DFT results

tetragonal Ti2MnCoIr2Ga2 (P-4m2); r²SCAN with spin–orbit coupling; magnetic anisotropy constant: -1.89 MJ/m³; magnetic anisotropy energy: -0.66 meV per magnetic atom; spin magnetisation: 0.19 T
TaNiSi (P-62m), (10-10) surface, 10.6 Å film; BEEF-vdW; density of states within about 0.2 eV of the Fermi level: 0.790 states/eV per atom